With r2SCAN, we obtain for La2IrCu3 (space group Fmmm) a mean Bader charge (La) of 1.50 e, a mean Bader charge (Ir) of -1.49 e and a mean Bader charge (Cu) of -0.51 e.